Formula  Space group  Theory  Result
6H-perovskite Ba3InIr2O9  -  DFT (r2SCAN)  Néel temperature TN 20 K; mean-field estimate of the ordering temperature 38 K; bandwidth of the spin-wave dispersion 86 meV
MgCrSi2O6  C2/c, No. 15  r²SCAN+U  Néel temperature TN 32 K; mean-field estimate of the ordering temperature 165 K; ΘCW -163 K; bandwidth of the spin-wave dispersion 21 meV; maximum magnon velocity v_max 7.8 km/s; minimum spin-wave velocity 2.2 km/s